Simulation summary

With r²SCANh, we obtain for C4H20Cl6Ir2O6 in P-1 (+1.6% isotropic strain within the (001) plane) a theoretical Eg^dir of 3.445 eV.
Calculations on BiIn5Mg2 (1 0 0) in Pbam (film thickness 10.2 Å) with HSE06 yield a near-Fermi-level density of states (DOS, window half-width ≈ 0.2 eV) of 0.298 states/eV per atom.
With r²SCAN+SOC, we obtain for AgCu3SnMg in R3m a near-Fermi-level density of states (DOS, window half-width ≈ 0.2 eV) of 0.151 states/eV per atom.
Calculations on Zn5Pd in P-62m with PBEsol yield a lowest ω_opt(Γ) (< 0 if imaginary) of 109.2 cm-1, a phonon-induced electrical resistivity parallel to the basal plane at room temperature of 7.170 μΩ·cm, a c-axis resistivity due to electron-phonon scattering at room temperature of 5.406 μΩ·cm, a λep of 0.334 and an electron MFP at room temperature of 14.37 nm.
With r2SCAN, we obtain for AlAg2La3 in P-3m1 an Al 3p electron count per atom (filled states) of 2.2 and an occupied Al 3p band center relative to the Fermi level of -1.28 eV.
With r²SCAN with HSE06 band edges, we obtain for the O self-interstitial in tetragonal scheelite bismuth orthovanadate (growth conditions giving the lowest defect formation energy) a formation energy with the Fermi level at midgap of 2.53 eV.
With r2SCAN, we obtain for Mg2CaSrSi2 in P-3m1 (remark: metallic, and in good metals electrons carry most of the heat) a bulk-to-shear modulus ratio of 1.32, a longitudinal sound velocity of 5.87 km/s, a speed of sound (transverse waves) of 3.60 km/s, an average speed of sound of 3.98 km/s, a θD of 408 K and a minimum lattice thermal conductivity of 0.86 W m-1 K-1.
Calculations on ZnPdHo in P-62m with r2SCAN yield a color coordinate L* of 77, an a* (CIELAB colour) of 7, a CIE 1976 b* coordinate of 4 and a colour coordinate C* (CIELAB) of 8.
Calculations on V4C3As in P63/mmc with r2SCAN yield an interband imaginary permittivity ε″ at 3 eV of 13 and an interband imaginary permittivity ε″ at 5 eV of 13.
Calculations on interstitial N in PdSi64 in P-43m with r²SCAN, against HSE06's band edges yield a donor ionization energy ΔED from the conduction band edge of 0.13 eV and a trap depth of the deepest defect level, relative to the nearest band edge of 0.13 eV.
Calculations on PtBa3Se2 in Immm with r²SCAN+rVV10 yield a bulk elastic modulus of 41 GPa.
With r2SCAN, we obtain for In2AuNi2Cu in Cmmm (under uniaxial strain of -1.5% in the [001] direction) a near-Fermi-level density of states (DOS, window half-width ≈ 0.2 eV) of 0.565 states/eV per atom, a strain energy Es of 2.113 meV/atom and an applied uniaxial stress (σ > 0 for tension) of -2.508 GPa.
Calculations on PaGa2InBr8 in P2/m with HSE06 yield a theoretical minimum vertical gap between the valence and conduction bands of 1.70 eV, a theoretical band gap with SOC of 1.47 eV and a theoretical lowest direct energy gap with spin–orbit effects of 1.47 eV.
With r²SCAN+U, we obtain for Rb3Li2VF8 in P-3m1 an electron effective mass of 33.00 m0.
Calculations on Nb vacancy in CuNb13O33 in C2/m (site 4i at 0.14 0 0.97) with r²SCAN with HSE06 band edges (remark: By its imaginary polar vibration the perfect crystal would distort at 0 K, and these numbers are for the undistorted form) yield a zero-phonon energy for hole capture at a centre of charge -5 of 1.36 eV and a classical hole capture barrier from the configuration coordinate diagram (initial charge -5) of 0.12 eV.
With r²SCAN+rVV10, we obtain for a-Ge–Sb–Te (8 at.% Ge, 39 at.% Sb and 53 at.% Te) (remark: a learned potential made the glass) a mean Born effective charge of germanium of 2.33 e, a mean Born effective charge of antimony of 2.83 e and a mean Born effective charge of tellurium of -2.44 e.